Calculated properties

According to r2SCAN meta-GGA, In4 Ir4 Sr3 (I-43m) has an energy above the convex hull of 38 meV/atom, an atomisation energy per atom of 4.40 eV atom⁻¹, a Fermi-level density of states of 0.62 per eV per atom, a Sommerfeld constant without mass enhancement of 16.2 mJ/(mol K²), a density ρ of 9.13 g cm⁻³ and a spin-orbit-corrected formation energy per atom of -0.446 eV atom⁻¹.
According to r2SCAN meta-GGA, HfNb4Ir5 (P4/mmm) has an energy above the convex hull of 51 meV/atom, an atomisation energy per atom of 7.40 eV atom⁻¹, a Fermi-level density of states of 0.74 per eV per atom, a Sommerfeld constant without mass enhancement of 17.4 mJ/(mol K²), a density ρ of 15.58 g cm⁻³ and a spin-orbit-corrected formation energy per atom of -0.630 eV atom⁻¹.
At the r2SCAN meta-GGA level, B1 Pd2 Ru1 Y1 (P4/mmm) shows an energy above the convex hull of 95 meV/atom, an atomisation energy per atom of 5.60 eV atom⁻¹, a Fermi-level density of states of 0.13 per eV per atom, a Sommerfeld constant without mass enhancement of 1.60 mJ/(mol K²) and a density ρ of 9.09 g cm⁻³.
At the r2SCAN meta-GGA level, amorphous W64Ta36 (remark: a learned potential made the glass; some cells are partly ordered) shows a vibrational entropy (300 K) of 4.62 k_B per atom and a zero-point energy of 24.9 meV/atom.
At the PBEsol+DMFT level, Fe1 P1 Ta4 (P4/mcc) (biaxially strained by +1.2% in the (001) plane) shows a coefficient of the T-linear term in the electronic heat capacity of 13.326 mJ/(mol K²).
At the r2SCAN meta-GGA level, the Pd₃Pb phase shows a relative volume of formation of -11.14 %, a heat of formation of -126.12 kJ/mol, a formation energy relative to competing phases of -48.56 kJ/mol, a Young's modulus of elasticity of 130.500 GPa, a bulk modulus (K) of 145.2 GPa and a modulus of rigidity of 48.3 GPa.
According to PBEsol+DMFT, S1 Ti1 (P-6m2) (sheared by +2.25% between the [1-100] and [0001] axes) has a coefficient of the T-linear term in the electronic heat capacity of 0.846 mJ/(mol K²).
According to PBEsol+DMFT, Hf1 Nb4 Ta3 (Cmmm) has a coefficient of the T-linear term in the electronic heat capacity of 33.856 mJ/(mol K²).